tetragonal Y₂CoPtC (yttrium cobalt platinum carbide) (No. 123)
functional: PET-OMat-S (machine-learned potential)
min. optical phonon freq. at Γ (imag. as negative): 35.36 1/cm